Formula & Theory & Remark & Result \\
\hline
AlF$_3$ (01$\bar{1}$2) (R$\bar{3}$c)/SnO$_2$ (100) (P4$_2$/mnm) junction & r2SCAN+rVV10 & - & work of separation 1.35 J/m²; shortest interfacial contact distance 1.95 angstrom; interfacial dipole shift 2.04 eV \\
P63/mmc Ti2AlC(0001) on I4/mmm Ba4Sb2O(001) & r2SCAN+rVV10 & this method failed a lab check: work of separation & work of separation 1.40 J/m² \\
Fm-3m CaO(100) on P2/c ScTaO4(11-1) & r2SCAN+rVV10 & - & work of separation 1.12 J/m²; shortest interfacial contact distance 1.97 angstrom; interfacial dipole shift -2.42 eV \\
Co$_2$MnAl (100) (Fm$\bar{3}$m)/Ir$_2$Si (100) (Pnma) junction & r2SCAN+rVV10 & - & work of separation 4.37 J/m²; shortest interfacial contact distance 2.48 angstrom; work function of Co$_2$MnAl minus that of Ir$_2$Si -0.704 eV \\
Co (0001) on Sr$_2$TiO$_4$ (001) (K2NiF4 structure) & r2SCAN+rVV10 & this method failed a lab check: a work of adhesion's change between two substrates & work of separation 1.13 J/m²; W$_{adh}$ (upper limit 2 × metal surface energy) 1.13 J/m²; contact angle (CA) 124 degrees \\
Ta$_2$AlC (0001) (P6$_3$/mmc)/CaS (100) (Fm$\bar{3}$m) junction & r2SCAN+rVV10 & this method failed a lab check: work of separation & work of separation 1.33 J/m² \\
MgO (100) (Fm$\bar{3}$m)/RuAs$_2$ (101) (Pnnm) junction & r2SCAN+rVV10 & - & work of separation 0.53 J/m²; shortest interfacial contact distance 2.76 angstrom; interfacial dipole shift -0.91 eV \\
Pnma SrRuO3(010) on P4/mmm CoPt(001) & r2SCAN+rVV10 & - & work of separation 3.96 J/m²; shortest interfacial contact distance 1.94 angstrom; work function of SrRuO$_3$ minus that of CoPt 0.221 eV \\
Ir (111) (Fm$\bar{3}$m)/Zr (0001) (P6$_3$/mmc) junction & r2SCAN+rVV10 & - & work of separation 5.99 J/m²; shortest interfacial contact distance 2.52 angstrom; work function of Ir minus that of Zr 1.17 eV \\
Al (100) (Fm$\bar{3}$m)/BaNb$_2$O$_6$ (021) (C222$_1$) junction & r2SCAN+rVV10 & this method failed a lab check: work of separation & work of separation 0.69 J/m² \\
In (101) on N-ended TaN (10$\bar{1}$2) (tungsten carbide structure) & r2SCAN+rVV10 & - & work of separation 1.24 J/m²; W$_{adh}$ (upper limit 2 × metal surface energy) 1.03 J/m²; contact angle (CA) 0 degrees; interfacial separation 1.72 angstrom \\
ZnSe (110) (F$\bar{4}$3m)/ZnSnP$_2$ (110) (I$\bar{4}$2d) junction & r2SCAN+rVV10 & - & work of separation 1.44 J/m²; shortest interfacial contact distance 2.31 angstrom; potential step due to the interface dipole 0.01 eV \\
Pm-3m SrZrO3(110) on Pbam Pb3O4(100) & r2SCAN+rVV10 & - & work of separation 1.29 J/m²; shortest interfacial contact distance 2.11 angstrom; interfacial dipole shift -0.31 eV \\
ZrGe (110) (Pnma)/Rh (100) (Fm$\bar{3}$m) junction & r2SCAN+rVV10 & - & work of separation 4.30 J/m²; shortest interfacial contact distance 2.41 angstrom; work function of ZrGe minus that of Rh -1.50 eV \\
TiN (001) on Ta$_2$C (01$\bar{1}$1) (anti-CdI2 structure) & r2SCAN+rVV10 & - & work of separation 2.90 J/m²; W$_{adh}$ (upper limit 2 × metal surface energy) 2.90 J/m²; contact angle (CA) 51.3 degrees; interfacial separation 2.11 angstrom \\
RhTe (10$\bar{1}$0) (P6$_3$/mmc)/Hf (10$\bar{1}$1) (P6$_3$/mmc) junction & r2SCAN+rVV10 & - & work of separation 3.66 J/m²; shortest interfacial contact distance 2.49 angstrom; work function of RhTe minus that of Hf 0.778 eV \\
ZnGa$_2$O$_4$ (110) (Fd$\bar{3}$m)/CoCr$_2$O$_4$ (110) (Fd$\bar{3}$m) junction, coincidence cell 2 & r2SCAN+rVV10 & - & work of separation 4.38 J/m²; shortest interfacial contact distance 1.96 angstrom; interfacial dipole shift 0.410 eV \\
IrO$_2$ (110) (P4$_2$/mnm)/ZnIn$_2$Te$_4$ (100) (I$\bar{4}$) junction & r2SCAN+rVV10 & this method failed a lab check: work of separation & work of separation 1.38 J/m² \\
P63/mmc Ho(0001) on Pnma TiSi(001), fit 2 & r2SCAN+rVV10 & - & work of separation 3.15 J/m²; shortest interfacial contact distance 2.87 angstrom; work function of Ho minus that of TiSi -0.708 eV \\
RuAl (110) (Pm$\bar{3}$m)/HfO$_2$ (110) (Pca2$_1$) junction & r2SCAN+rVV10 & this method failed a lab check: work of separation & work of separation 2.00 J/m² \\
Ru$_5$Si$_3$ (100) (Pbam)/AlN (10$\bar{1}$0) (P6$_3$mc) junction & r2SCAN+rVV10 & this method failed a lab check: work of separation & work of separation 2.78 J/m² \\
Sr$_2$GeSe$_4$ (100) (Ama2)/MoO$_3$ (100) (Pnma) junction & r2SCAN+rVV10 & - & work of separation 0.390 J/m²; shortest interfacial contact distance 2.58 angstrom; interfacial dipole shift -1.66 eV \\
TaN (100) (Fm$\bar{3}$m)/HfO$_2$ (111) (Fm$\bar{3}$m) junction & r2SCAN+rVV10 & this method failed a lab check: work of separation & work of separation 1.89 J/m² \\
Au (100) (Fm$\bar{3}$m)/AuSn$_4$ (010) (Ccce) junction & r2SCAN+rVV10 & - & work of separation 1.62 J/m²; shortest interfacial contact distance 2.88 angstrom; work function of Au minus that of AuSn$_4$ 0.825 eV \\